Calculated properties

At the hybrid DFT (HSE06) level, rhombohedral TlAlO₂ (thallium aluminum oxide) (space group R32, #155) shows a net magnetization of 0.00 μB/atom.
According to DFT (r2SCAN), cubic Ba₃Ir₄Ge₄ (barium iridium germanide) (space group I-43m, #217) has a volumetric mass density of 10.04 g cm⁻³, a signed distance to the hull of all other phases (positive above) of 80 meV per atom, a crystal binding energy relative to isolated atoms of 5.16 eV per atom and a density of states at the Fermi level of 0.57 per eV per atom.
At the hybrid DFT (HSE06) level, Si3H6S (space group P1) shows a calculated band gap E_g of 3.18 eV.
According to HSE06+D3, Cd5Zr2S4Cl10 (space group P2) has a calculated min. direct gap of 2.72 eV, a volumetric mass density of 3.74 g cm⁻³ and a signed distance to the hull of all other phases (positive above) of 20 meV per atom.